DFT results

crystal  space group  functional  linear specific heat coefficient γ [mJ/(mol K²)]
Ni2In3  P-3m1  PBEsol+DMFT  4.950